At the r²SCAN level, ZnZrN (Pbcm) shows a unit cell volume (72 atoms) of 920.9 Å³. At the WC level, CdMgSe2 (P3m1) shows a unit cell volume of 331.0 Å³, a number of atoms in the cell of 12 and a volume per atom of 27.59 Å³.